Computed values

Q: What does r2SCAN+SOC give for CdAg2SiSe2S2 (C2) (remark: The undoped crystal's own electrons and holes change the coefficient by 10 μV/K or more up to 10¹⁸ per cm³ at 900 K, and the second set's often at heavier doping and lower temperature too. Those values hang on the gap, and on giving electrons and holes the same relaxation time. r2SCAN usually makes a gap too narrow. HSE06 gives these bands a gap of 1.70 eV)?
A: The thermoelectric power of the undoped crystal along its lowest-resistivity direction at 600 K is -563 μV/K, the thermoelectric power of the undoped crystal along its lowest-resistivity direction at 900 K is -406 μV/K, the undoped Seebeck coefficient along the second-best conducting direction at 600 K is -579 μV/K, the undoped Seebeck coefficient along the second-best conducting direction at 900 K is -414 μV/K, the S (undoped, third-best conducting axis, 600 K) is -887 μV/K and the S (undoped, third-best conducting axis, 900 K) is -574 μV/K.

Q: What does r2SCAN+rVV10 give for C12H36Br2P4Tc (I-42m)?
A: The V/N is 9.5 Å³ per atom.